Calculated properties

According to r2SCAN+rVV10, monoclinic C₁₄H₁₉NO₂ (space group P2₁, #4) has an occupation n_2p per N atom of 3.7 and a VBM-referenced center of mass of the occupied N 2p partial DOS of -6.38 eV.
At the r2SCAN+rVV10 level, amorphous Te-Ge-Ga (37 at.% Ge and 6 at.% Ga, balance Te) (remark: a learned potential made the glass) shows a mass density ρ_m of 5.50 g/cm3.
According to r2SCAN+rVV10, monoclinic BiLaS₃ (space group P2₁/m, #11) has an electron effective mass m_e* along the b direction of 0.61 m0, a m_e* (27° from a*) of 1.5 m0 and an electron m* at 3° relative to [10−1] of 2.8 m0.
At the r2SCAN meta-GGA level, monoclinic Ra₂YbB₂O₆ (space group C2/m, #12) shows an occupation n_5d per Yb atom of 0.9, a centre of gravity of the occupied Yb 5d states with respect to the Fermi energy of -7.32 eV, a centre of gravity of the occupied Yb 4f states with respect to the Fermi energy of -0.08 eV, an occupation n_2p per B atom of 1.0 and a centre of gravity of the occupied B 2p states with respect to the Fermi energy of -8.51 eV.
At the r2SCAN+rVV10 level, a (100)-oriented surface of orthorhombic antimony triselenide (space group Pnma, #62) (terminated by Se over Sb, from the bulk band edges) shows a surface electron affinity χ of 4.20 eV. Experiment gives Sb2Se3 (Pnma) a surface electron affinity of 4.15 eV.
According to r2SCAN meta-GGA, orthorhombic PdSc₃S (space group Cmcm, #63) has a plasma energy ħω_p of 2.41 eV, an rms electron group velocity at E_F of 2.72 ×10⁵ m/s, a ρ·λ of 23.9 ×10⁻¹⁶ Ω m², a minimum unscreened plasma frequency of 1.54 eV, a largest intraband plasma frequency of 3.37 eV and a resistivity × MFP along the best axis of 13.1 ×10⁻¹⁶ Ω m².
According to r2SCAN+U, UNpO4 (space group R-3m) has a total magnetic moment per atom of 0.83 μ_B/atom.
At the r2SCAN meta-GGA level, triclinic Pt₇Rh₅ (space group P-1, #2) shows an avg. Bader charge (Rh) of 0.21 e and an avg. Bader charge (Pt) of -0.15 e.